Compound	Space group	Functional	Result	lab value
Ag2 Ge1 Hg1 Se3 Te1	Cm, No. 8	PET-OMat-S (machine-learned potential)	formation energy -0.18 eV per atom	-
O12 Ti1 V7	P1, No. 1	r2SCAN+U	formation energy -2.61 eV per atom	-
Ba4AuSe3	Pm-3m	r2SCAN+rVV10	states at the Fermi level 0.33 per eV per atom	-
Ca2SnTe3	Immm	r2SCAN+rVV10	rms displacement at 298 K (Ca, a) 0.109 Å; rms displacement at 298 K (Ca, b) 0.113 Å; rms displacement at 298 K (Ca, c) 0.111 Å; rms displacement at 298 K (Sn, a) 0.128 Å; rms displacement at 298 K (Sn, b) 0.138 Å; rms displacement at 298 K (Sn, c) 0.129 Å	-
Fe1 Na1 O8 Ti3	Cm, No. 8	r2SCAN+U	energy above hull 1 meV/atom; density 4.00 g/cm³	Fe1 Na1 O8 Ti3 (freudenbergite, C2/m): density 3.97 g/cm³ (calculated from X-ray cell)
SrIn5	Cmmm	r2SCAN meta-GGA	nearest neighbours (In–In) 3.09 Å; nearest neighbours (Sr–In) 3.45 Å	-
Li2LuBiTe4	P2/m	r2SCAN+D3(BJ)+SOC	formation energy -1.00 eV per atom	-
Ag1 Ti2 Zn1	P4/mmm, No. 123	r2SCAN meta-GGA	mean Bader basin volume (Ti) 12.5 Å³; mean Bader basin volume (Ag) 21.2 Å³; mean Bader basin volume (Zn) 18.8 Å³	-